Computed values

formula & symmetry & functional & remark & result & lab value \\
\hline
C8H14ClN3O4S & P21 & r2SCAN+rVV10 & - & energy above hull 186 meV/atom; cohesive energy 4.44 eV/atom; density 1.62 g/cm³ & - \\
orthorhombic CeU2S5 & Pna21 & r2SCAN & - & energy above hull 0.0 meV/atom; cohesive energy 5.79 eV/atom; density 7.08 g/cm³; formation energy with spin-orbit coupling -2.070 eV/atom & - \\
rhombohedral CaTiSb(PO4)3 & R3c & r2SCAN & - & energy above hull 65 meV/atom; cohesive energy 5.54 eV/atom; density 3.35 g/cm³; formation energy with spin-orbit coupling -2.560 eV/atom & - \\
monoclinic Na2(O2)Cl & C2/m & r2SCAN & - & energy above hull 7 meV/atom; cohesive energy 3.17 eV/atom; density 2.22 g/cm³ & - \\
orthorhombic Rb2MnSiS4 & Fddd & r2SCAN+rVV10 & - & energy above hull 1 meV/atom; cohesive energy 4.05 eV/atom; density 2.88 g/cm³ & - \\
triclinic Na6GaP3 & P-1 & r2SCAN & - & energy above hull 0.0 meV/atom; cohesive energy 2.49 eV/atom; density 2.21 g/cm³ & - \\
tetragonal Cs2MnICl6 & I4/mmm & r2SCAN+U+rVV10 & - & energy above hull 82 meV/atom; density 3.32 g/cm³; formation energy with spin-orbit coupling -1.486 eV/atom & - \\
trigonal TlVAsI6 & P312 & r2SCAN+U+rVV10 & - & energy above hull 49 meV/atom; density 5.22 g/cm³; formation energy with spin-orbit coupling -0.433 eV/atom & - \\
monoclinic CdZnS2 & Cm & r2SCAN & - & energy above hull 14 meV/atom; cohesive energy 2.99 eV/atom; density 4.51 g/cm³ & - \\
monoclinic K2LiBP2O8 & P21/c & r2SCAN & - & energy above hull 0.0 meV/atom; cohesive energy 5.32 eV/atom; density 2.63 g/cm³ & K2LiBP2O8 (monoclinic): density 2.632 g/cm³ (from X-ray cell) \\
CH4N8O4 & Pc & r2SCAN+rVV10 & - & energy above hull 574 meV/atom; cohesive energy 4.00 eV/atom; density 1.94 g/cm³ & - \\
monoclinic Mg2Cr2O7 & C2/m & r2SCAN+U & - & energy above hull 80 meV/atom; density 3.41 g/cm³ & - \\
Ba2LaAg5O6 & C2/m & r2SCAN & - & energy above hull 91 meV/atom; cohesive energy 4.33 eV/atom; density 7.30 g/cm³ & - \\
AlCr2VO6 & R3 & r2SCAN+U & - & energy above hull 17 meV/atom; density 4.84 g/cm³ & - \\
rhombohedral Na3Cr3SiS8 & R-3m & r2SCAN & - & energy above hull 13 meV/atom; cohesive energy 3.96 eV/atom; density 3.02 g/cm³ & - \\
rhombohedral LiNbF6 & R-3 & r2SCAN & - & energy above hull 0.0 meV/atom; cohesive energy 5.04 eV/atom; density 3.34 g/cm³ & - \\
C26H29NO6 & P1 & r2SCAN+rVV10 & - & energy above hull 175 meV/atom; cohesive energy 4.91 eV/atom; density 1.45 g/cm³ & - \\
orthorhombic Ho2UN4 & Pbam & r2SCAN & 4f levels left out & energy above hull 0.0 meV/atom; density 10.63 g/cm³ & - \\
monoclinic RbGaHfSe3 & P21/m & r2SCAN+rVV10 & - & energy above hull 61 meV/atom; cohesive energy 4.35 eV/atom; density 5.65 g/cm³; formation energy with spin-orbit coupling -1.235 eV/atom & - \\
orthorhombic CsCuPuS3 & Cmcm & r2SCAN+rVV10 & - & energy above hull 0.0 meV/atom; cohesive energy 4.50 eV/atom; density 5.75 g/cm³; formation energy with spin-orbit coupling -1.536 eV/atom & - \\
monoclinic NH4FePO4·H2O & Pc & r2SCAN+U+rVV10 & - & energy above hull 0.0 meV/atom; density 2.63 g/cm³ & NH4FePO4(H2O) (orthorhombic, Pmn21): density 2.57 g/cm³ \\
tetragonal NiRhPd6 & P4/mmm & r2SCAN & - & energy above hull 56 meV/atom; cohesive energy 4.29 eV/atom; density 11.53 g/cm³ & - \\
rhombohedral Ba4CaPo5 & R-3m & r2SCAN+rVV10 & - & energy above hull 15 meV/atom; cohesive energy 4.14 eV/atom; density 6.27 g/cm³; formation energy with spin-orbit coupling -1.702 eV/atom & - \\
orthorhombic Ba2InGaO5 & Imma & r2SCAN & - & energy above hull 0.0 meV/atom; cohesive energy 5.09 eV/atom; density 6.33 g/cm³ & - \\